Calculated properties

CaSnIrO6 (#163)
functional: r²SCAN
remark: without LO-TO splitting
top zone-centre optical mode: 704 cm^-1

V6Si5 (#72)
functional: r²SCAN
remark: without LO-TO splitting
top zone-centre optical mode: 515 cm^-1

C15 CaPd2 (#227)
functional: r²SCAN
remark: without LO-TO splitting
top zone-centre optical mode: 251 cm^-1

RaSrSTe (#160), +3% uniaxial deformation along [0001]
functional: r²SCAN
remark: without LO-TO splitting
top zone-centre optical mode: 178 cm^-1

LuTa7O19 (#188)
functional: r²SCAN
remark: without LO-TO splitting
top zone-centre optical mode: 991 cm^-1

VO2 (#12)
functional: r2SCAN+U
remark: has imaginary modes; without LO-TO splitting
top zone-centre optical mode: 834 cm^-1
experimental value: VO2 (low-temperature phase, P21/c): highest zone-centre phonon 710 cm⁻¹ (infrared-active, E perpendicular to a_m, infrared spectroscopy)

V2NbIr3 (#123)
functional: HSE
remark: without LO-TO splitting
top zone-centre optical mode: 315 cm^-1

Mn3TeO8 (#1)
functional: r2SCAN+U
remark: without LO-TO splitting
top zone-centre optical mode: 739 cm^-1

ZrP2S7 (#70)
functional: r2SCAN+rVV10
remark: without LO-TO splitting
top zone-centre optical mode: 636 cm^-1

RuTi2NbN4 (R3m)
functional: SevenNet-0 (machine-learned potential)
remark: without LO-TO splitting
top zone-centre optical mode: 599 cm^-1

Fe2Co (#65)
functional: EAM (force field)
remark: without LO-TO splitting
top zone-centre optical mode: 316 cm^-1

RbLi2F3 (I4/mmm)
functional: LDA
remark: without LO-TO splitting
top zone-centre optical mode: 525 cm^-1